* Nb5Sb (space group Cmmm, orthorhombic): DFT-r2SCAN conventional cell volume 221.9 Å³, number of atoms in the cell 12, volume per atom 18.49 Å³
* indium monoselenide (space group C2/m, monoclinic): rev-vdW-DF2 volume of the unit cell 241.5 Å³, number of atoms in the cell 8
* IrMgNaH6 (space group F-43m, cubic): DFT-r2SCAN conventional cell volume 317.2 Å³, number of formula units Z 4
* SnPt6Sb (space group Fm-3m, cubic): DFT-r2SCAN volume of the conventional unit cell (32 atoms) 527.1 Å³, volume per atom 16.47 Å³
* Ga2YLa (space group P4/mmm, tetragonal): HISS cell volume 98.83 Å³, number of formula units Z 1, volume per atom 24.71 Å³
* alpha-bismuth triborate (space group C2, monoclinic): DFT-PBEsol unit cell volume 231.8 Å³, number of atoms in the cell 20
* Cr3TiN2 (space group Imm2, orthorhombic): DFT-PBEsol conventional cell volume (Z = 2) 119.8 Å³, volume per atom 9.985 Å³
* TiCu2Au2S4 (space group I-42m, tetragonal): DFT-PBEsol unit cell volume (Z = 2) 337.1 Å³, volume per atom 18.73 Å³